First-principles data

When Cu5V (P2/m) is calculated with optPBE-vdW (remark: another spin order may be lower), the total magnetic moment is 2.33 μB per formula unit.
We ran BLYP on NiAgRb2F6 (Fm-3m) and found that its total magnetic moment is 1.00 μB per formula unit.
When BiLaK2Se4 (C2) is calculated with r²SCAN+rVV10, the total magnetic moment is 0.00 μB per formula unit.
When PdCo2 (Immm) is calculated with PBEsol (remark: another spin order may be lower), the total magnetic moment is 3.76 μB per formula unit.
When Mg2BaLi2Si2 (R-3m) is calculated with r²SCAN, the total magnetic moment is 0.00 μB per formula unit.
We ran r²SCAN+rVV10 on K5CsAs2 (P3m1) and found that its total magnetic moment is 0.00 μB per formula unit.
We ran r²SCAN on α-Eu2GeS4 and found that its total magnetic moment is 14.0 μB per formula unit.
We ran r²SCAN+rVV10 on Al4CoTa2 (Cm) (remark: another spin order may be lower) and found that its total magnetic moment is 1.54 μB per formula unit.